Calculated properties

r2SCAN predicts that monoclinic Gd3AsS5Cl2 in Cc, #9 has a net moment per formula unit of 7.00 μB. r2SCAN gives monoclinic Bi2CoMnO6 in C2/c, #15 a net moment per formula unit of 0.00 μB. r²SCAN+rVV10 predicts that orthorhombic Ta3O7F in Pmma, #51 has a net moment per formula unit of 0.00 μB. HSE06 predicts that MgMnSn2O6 in R3 (remark: another spin order may be lower) has a net moment per formula unit of 5.0 μB. r²SCAN+U gives rhombohedral CuMoO2 in R-3m, #166 a net moment per formula unit of 0.00 μB. r2SCAN gives hexagonal BaSrO2 in P6_3/mmc, #194 a net moment per formula unit of 0.00 μB. PBE predicts that tetragonal LaMgRhIn4 in P4/mmm, #123 has a net moment per formula unit of 0.00 μB. LDA gives cubic IrCo3 in Pm-3m, #221 a net moment per formula unit of 2.47 μB. r2SCAN gives CoAs in P63/mmc a net moment per formula unit of 0.00 μB. PBEsol gives cubic nickel aluminate (NiAl2O4) in Fd-3m, #227 (remark: other calculations of this phase find no net moment) a net moment per formula unit of 2.00 μB. HSE06+D3(BJ) gives HfVBr6 in P-31m a net moment per formula unit of 0.00 μB. r²SCAN+U gives rhombohedral TaNbV2O6 in R3, #146 a net moment per formula unit of 0.00 μB. r2SCAN predicts that tetragonal SrZn2Ge2 in I4/mmm, #139 has a net moment per formula unit of 0.00 μB. r²SCAN+rVV10 predicts that rhombohedral Tl3Bi3PuS8 in R-3m, #166 has a net moment per formula unit of 0.00 μB. r²SCAN+U predicts that orthorhombic sodium ferrite (NaFeO2) in Pmc2_1, #26 has a net moment per formula unit of 0.00 μB. r²SCAN+rVV10 predicts that hexagonal BaLa2Be3Si3 in P-6m2, #187 has a net moment per formula unit of 0.40 μB. optB86b-vdW predicts that tetragonal CoPt3 in I4/mmm, #139 has a net moment per formula unit of 2.69 μB. r2SCAN gives orthorhombic Ca2NiAu in Amm2, #38 a net moment per formula unit of 0.00 μB. r2SCAN predicts that rhombohedral K2LiAlH3F3 in R3m, #160 has a net moment per formula unit of 0.00 μB. r²SCAN+SOC predicts that Mn2NiPt9 in P-3m1 (remark: another spin order may be lower) has a net moment per formula unit of 10.50 μB. r2SCAN gives hexagonal CaCd4O5 in P-6m2, #187 a net moment per formula unit of 0.00 μB. r2SCAN predicts that rhombohedral PbBi2Se4 in R-3m, #166 has a net moment per formula unit of 0.00 μB. r²SCAN+rVV10 gives triclinic TlPuH2Cl8 in P-1, #2 a net moment per formula unit of 3.0 μB. r2SCAN gives MnPd7Be8 in Pm-3m a net moment per formula unit of 0.00 μB.